{"compound": "BaCaF4", "space_group": "R-3m", "method": "DFT (r2SCAN)", "total magnetic moment [μB/formula unit]": 0.00}
{"compound": "Cs3K3BiAs", "space_group": "No. 187", "method": "DFT (PBE)", "total magnetic moment per formula unit [μB]": 0.00}